Crystal & Space group & Case & Theory & Remark & Result \\
\hline
cubic ZrOS & - & Zr$_\text{i}$ & r2SCAN with HSE06 band edges & - & (0/+) charge transition level above the VBM 2.89 eV; (0/+) charge transition level below the CBM 0.65 eV \\
orthorhombic PNF$_{2}$ & Cmc2$_{1}$, #36 & F$_\text{i}$ & hybrid DFT (HSE06) & - & (0/+) charge transition level above the VBM 1.40 eV; (0/+) charge transition level below the CBM 6.26 eV; (-/0) charge transition level above the VBM 2.15 eV; (-/0) charge transition level below the CBM 5.51 eV \\
chalcopyrite ZnGeAs$_{2}$ & - & Li$_\text{Zn}$ & DD-RSH-CAM & - & (-/0) charge transition level above the VBM 0.01 eV; (-/0) charge transition level below the CBM 1.16 eV \\
T2-MgAl$_{2}$C$_{2}$ & - & Si$_\text{Al}$ & DD-RSH-CAM & - & (0/+) charge transition level above the VBM 2.62 eV; (0/+) charge transition level below the CBM 0.01 eV \\
rhombohedral Y$_{2}$(CN$_{2}$)$_{3}$ & R$\bar{3}$c, #167 & V$_\text{N}$ & r2SCAN with HSE06 band edges & - & (3-/2-) charge transition level above the VBM 5.07 eV; (3-/2-) charge transition level below the CBM 0.15 eV \\
monoclinic YCuTeS & P2$_{1}$/c, #14 & V$_\text{Cu}$ & r2SCAN with HSE06 band edges & - & (-/0) charge transition level above the VBM 0.01 eV; (-/0) charge transition level below the CBM 1.12 eV \\
tetragonal ordered Hg$_{0.5}$Cd$_{0.25}$Zn$_{0.25}$S & I$\bar{4}$2m, #121 & V$_\text{S}$ & hybrid DFT (HSE06) & further charges may be stable & (0/2+) charge transition level above the VBM 1.03 eV; (0/2+) charge transition level below the CBM 0.34 eV \\
baddeleyite (ZrO$_{2}$) & - & Mg$_\text{Zr}$ & PBE0 & - & (2-/0) charge transition level above the VBM 1.74 eV \\
monoclinic ZnBe$_{2}$Se$_{3}$ & Cc, #9 & V$_\text{Se}$, site 4a at 0.14 0.1 0.39 & r2SCAN with HSE06 band edges & further charges may be stable & (0/2+) charge transition level above the VBM 1.23 eV; (0/2+) charge transition level below the CBM 2.30 eV; (2-/0) charge transition level above the VBM 2.86 eV; (2-/0) charge transition level below the CBM 0.67 eV \\
rhombohedral Tm$_{6}$UO$_{12}$ & R$\bar{3}$, #148 & Tm$_\text{i}$ & r2SCAN with HSE06 band edges & further charges may be stable; 4f levels left out & (2+/3+) charge transition level above the VBM 2.10 eV; (2+/3+) charge transition level below the CBM 1.62 eV \\
rhombohedral LaOF & R$\bar{3}$m, #166 & H$_\text{i}$ & r2SCAN with HSE06 band edges & - & (-/+) charge transition level above the VBM 3.32 eV; (-/+) charge transition level below the CBM 2.53 eV \\
trigonal Bi$_{4}$In$_{2}$S$_{9}$ & P$\bar{3}$c1, #165 & Mg$_\text{In}$ & r2SCAN+rVV10 with HSE06 band edges & - & (-/0) charge transition level above the VBM 0.01 eV; (-/0) charge transition level below the CBM 1.25 eV \\
tetragonal ordered Mg$_{0.5}$Cd$_{0.25}$Zn$_{0.25}$S & I$\bar{4}$2m, #121 & N$_\text{S}$ & DD-RSH-CAM & further charges may be stable & (2+/3+) charge transition level above the VBM 0.08 eV; (2+/3+) charge transition level below the CBM 4.23 eV; (+/2+) charge transition level above the VBM 0.95 eV; (+/2+) charge transition level below the CBM 3.36 eV; (-/+) charge transition level above the VBM 1.57 eV; (-/+) charge transition level below the CBM 2.74 eV \\
kesterite Cu$_{2}$MgSnSe$_{4}$ & - & Sn$_\text{Mg}$ & r2SCAN with HSE06 band edges & further charges may be stable & (+/2+) charge transition level above the VBM 0.59 eV; (+/2+) charge transition level below the CBM 0.38 eV; (0/+) charge transition level above the VBM 0.86 eV; (0/+) charge transition level below the CBM 0.11 eV \\
CaZrGeO5 & P-1 & Al on Ge's site & hybrid DFT (HSE06) & - & (-/0) charge transition level above the VBM 0.93 eV; (-/0) charge transition level below the CBM 4.74 eV \\
tetragonal ordered Mg$_{0.25}$Hg$_{0.5}$Cd$_{0.25}$Te & I$\bar{4}$2m, #121 & V$_\text{Hg}$ & r2SCAN+rVV10 with HSE06 band edges & - & (0/2+) charge transition level above the VBM 0.01 eV; (0/2+) charge transition level below the CBM 1.10 eV; (2-/0) charge transition level above the VBM 0.39 eV; (2-/0) charge transition level below the CBM 0.72 eV \\
trigonal SrMg$_{2}$Sb$_{2}$ & P$\bar{3}$m1, #164 & Sr$_\text{i}$ & r2SCAN+rVV10 with HSE06 band edges & further charges may be stable & (+/2+) charge transition level above the VBM 1.41 eV; (+/2+) charge transition level below the CBM 0.09 eV; (0/+) charge transition level above the VBM 1.48 eV; (0/+) charge transition level below the CBM 0.02 eV \\
monoclinic Bi$_{2}$(SeO$_{3}$)$_{2}$(SeO$_{4}$) & C2/c, #15 & N$_\text{O}$, site 8f at 0.21 0.4 0.02 & hybrid DFT (HSE06) & - & (2+/3+) charge transition level above the VBM 1.44 eV; (2+/3+) charge transition level below the CBM 3.55 eV \\